Within PBE, Li<sub>3</sub>B (No. 225) is found to have a volume of the unit cell of 180.3 Å³ and a number of atoms in the cell of 16.
Sr<sub>2</sub>AsCl (No. 166) was studied in HSE12, where its volume of the unit cell (hexagonal axes) equals 377.5 Å³ and its number of atoms in the cell equals 12.